RbMn2Cl5 [Cmcm], at 300 K
functional: r2SCAN+U+rVV10
lattice thermal conductivity (a): 1.0 W/(m K)
lattice thermal conductivity (b): 0.94 W/(m K)
lattice thermal conductivity (c): 1.0 W/(m K)

MgMn5O8 [I-4m2, No. 119], absolute temperature 300 K
functional: r2SCAN+U
lattice thermal conductivity (a): 16 W/(m K)
lattice thermal conductivity (b): 16 W/(m K)
lattice thermal conductivity (c): 9.0 W/(m K)

beta-Y2NCl3 [C2/m, No. 12], absolute temperature 300 K
functional: r²SCAN
lattice thermal conductivity (a): 1.2 W/(m K)
lattice thermal conductivity (b): 7.3 W/(m K)
lattice thermal conductivity (c): 2.2 W/(m K)

VPt [P4/mmm], at 600 K
functional: r²SCAN
remark: metallic, and in good metals electrons carry most of the heat; by r2SCAN, their part is 56 W/(m K) at 300 K; the lattice part leaves out scattering by electrons, so may be too high
lattice thermal conductivity (a): 12 W/(m K)
lattice thermal conductivity (b): 12 W/(m K)
lattice thermal conductivity (c): 4.2 W/(m K)

NiCo5O12 [P-1, No. 2], absolute temperature 300 K
functional: r2SCAN+U+rVV10
lattice thermal conductivity: 140 W/(m K)
isotopically pure lattice thermal conductivity: 140 W/(m K)
lattice thermal conductivity in 100 nm grains: 61 W/(m K)
lattice thermal diffusivity: 48 mm²/s
isochoric heat capacity: 2.82 MJ/(m³ K)
heat capacity weighted anharmonic linewidth percent of frequency: 0.27

La2YAgS5 [Cmc2_1, No. 36], absolute temperature 300 K
functional: r²SCAN
lattice thermal conductivity: 0.74 W/(m K)
isotopically pure lattice thermal conductivity: 0.74 W/(m K)
lattice thermal conductivity in 100 nm grains: 0.71 W/(m K)
lattice thermal diffusivity: 0.44 mm²/s
isochoric heat capacity: 1.68 MJ/(m³ K)
heat capacity weighted anharmonic linewidth percent of frequency: 7.4

In2SiTe [I-42d, No. 122], absolute temperature 600 K
functional: r2SCAN+rVV10
lattice thermal conductivity: 2.6 W/(m K)
isotopically pure lattice thermal conductivity: 2.6 W/(m K)
lattice thermal conductivity in 100 nm grains: 1.7 W/(m K)
lattice thermal diffusivity: 2.0 mm²/s
isochoric heat capacity: 1.29 MJ/(m³ K)
heat capacity weighted anharmonic linewidth percent of frequency: 2.1

MgAs2 [I4_122, No. 98], absolute temperature 600 K
functional: r²SCAN
lattice thermal conductivity (a): 2.9 W/(m K)
lattice thermal conductivity (b): 2.9 W/(m K)
lattice thermal conductivity (c): 4.3 W/(m K)

Ba2SrY2Cu2PtO10 [C2/m], at 300 K
functional: r²SCAN
lattice thermal conductivity: 3.8 W/(m K)
isotopically pure lattice thermal conductivity: 3.8 W/(m K)
lattice thermal conductivity in 100 nm grains: 2.8 W/(m K)
lattice thermal diffusivity: 1.6 mm²/s
isochoric heat capacity: 2.44 MJ/(m³ K)
heat capacity weighted anharmonic linewidth percent of frequency: 2.0

Ga7Te10 [R32, No. 155], absolute temperature 600 K
functional: r2SCAN+rVV10
lattice thermal conductivity (a): 0.54 W/(m K)
lattice thermal conductivity (b): 0.54 W/(m K)
lattice thermal conductivity (c): 0.77 W/(m K)

SmPS4 [I4_1/acd, No. 142], absolute temperature 600 K
functional: r²SCAN
lattice thermal conductivity: 1.1 W/(m K)
isotopically pure lattice thermal conductivity: 1.1 W/(m K)
lattice thermal conductivity in 100 nm grains: 0.82 W/(m K)
lattice thermal diffusivity: 0.63 mm²/s
isochoric heat capacity: 1.68 MJ/(m³ K)
heat capacity weighted anharmonic linewidth percent of frequency: 5.7

BaSnP2Se8 [P-3, No. 147], absolute temperature 300 K
functional: r2SCAN+rVV10
lattice thermal conductivity: 0.49 W/(m K)
isotopically pure lattice thermal conductivity: 0.49 W/(m K)
lattice thermal conductivity in 100 nm grains: 0.46 W/(m K)
lattice thermal diffusivity: 0.34 mm²/s
isochoric heat capacity: 1.47 MJ/(m³ K)
heat capacity weighted anharmonic linewidth percent of frequency: 6.0

Na3SbSe3 [P213], at 300 K
functional: r2SCAN+rVV10
lattice thermal conductivity: 0.54 W/(m K)
isotopically pure lattice thermal conductivity: 0.54 W/(m K)
lattice thermal conductivity in 100 nm grains: 0.48 W/(m K)
lattice thermal diffusivity: 0.34 mm²/s
isochoric heat capacity: 1.58 MJ/(m³ K)
heat capacity weighted anharmonic linewidth percent of frequency: 7.0

alpha-tantalum hemicarbide [P-3m1, No. 164], absolute temperature 600 K
functional: r²SCAN
remark: metallic, and in good metals electrons carry most of the heat; by r2SCAN, their part is 52 W/(m K) at 300 K; the lattice part leaves out scattering by electrons, so may be too high
lattice thermal conductivity: 84 W/(m K)
isotopically pure lattice thermal conductivity: 84 W/(m K)
lattice thermal conductivity in 100 nm grains: 36 W/(m K)
lattice thermal diffusivity: 30 mm²/s
isochoric heat capacity: 2.80 MJ/(m³ K)
heat capacity weighted anharmonic linewidth percent of frequency: 0.24

ScHBrCl [P63mc], at 300 K
functional: r2SCAN+rVV10
lattice thermal conductivity: 9.8 W/(m K)
isotopically pure lattice thermal conductivity: 10 W/(m K)
lattice thermal conductivity in 100 nm grains: 6.8 W/(m K)
lattice thermal diffusivity: 5.8 mm²/s
isochoric heat capacity: 1.69 MJ/(m³ K)
heat capacity weighted anharmonic linewidth percent of frequency: 1.1

Y3RuO7 [C222_1, No. 20], absolute temperature 300 K
functional: r²SCAN
lattice thermal conductivity: 2.2 W/(m K)
isotopically pure lattice thermal conductivity: 2.2 W/(m K)
lattice thermal conductivity in 100 nm grains: 1.8 W/(m K)
lattice thermal diffusivity: 0.87 mm²/s
isochoric heat capacity: 2.52 MJ/(m³ K)
heat capacity weighted anharmonic linewidth percent of frequency: 6.1